Task: estimate the r2SCAN+rVV10 result for SiS₂ (P2₁/c).
Answer: in-plane conduction-band effective mass 0.49 m₀, density-of-states mass of conduction electrons 2.2 m₀, conduction band effective density of states N_c at 300 K 7.9e+19 per cm³, ΔE to next CB 0.00 eV, m_h* 2.6 m₀ and in-plane hole effective mass 1.8 m₀